Simulation summary

Q: What does r2SCAN+rVV10 give for LiTe2O4Cl in P4/mmm?
A: The energy of formation is -1.3 eV/atom.